Computed values

| formula | space group | functional | remark | formation energy from the elements [eV/atom] |
|---|---|---|---|---|
| rhombohedral barium cuprate (BaCuO₂) | R3̄m | r²SCAN | - | -1.7 |
| orthorhombic FeMo₅Ta₆ | Immm | r²SCAN | - | -0.2 |
| monoclinic Zr₄AsTe₅ | C2/m | r2SCAN+rVV10 | - | -1.1 |
| tetragonal NbTiAlO₆ | P4₂nm | r²SCAN | - | -3.1 |
| monoclinic Sn₂Au₃Ag₄ | C2/m | r²SCAN | - | 0.0 |
| Mg2HfZr3In2 | Fmmm | GGA-PBEsol | - | -0.2 |
| rhombohedral NiCu₂Pt₅ | R3̄m | MACE-MPA-0 (machine-learned potential) | - | 0.0 |
| tau-Al₃Co₂₀B₆ | - | r²SCAN | - | -0.2 |
| tetragonal HgBaAsF | P4/nmm | HSE06 | doubtful: it includes the strain energy of another functional's geometry | -1.9 |
| triclinic SnHgNa₂Se₃S | P1 | SevenNet-0 (machine-learned potential) | - | -0.6 |
| rhombohedral NiCoZr₂Si₂ | R3̄m | GGA-PBEsol | - | -0.4 |
| tetragonal Li₂RbF₃ | I4/mmm | PET-MAD-S 1.6 (machine-learned potential) | - | -3.1 |
| Ta3NbAsP3 | Cm | PET-OMat-S (machine-learned potential) | - | -0.8 |
| orthorhombic CdSrRb₂P₂ | Pmc2₁ | r2SCAN+rVV10 | - | -0.7 |
| cubic MoV | Pm3̄m | r²SCAN | - | -0.1 |
| monoclinic Pb₃GeO₅ | P2₁ | HSEsol | - | -1.3 |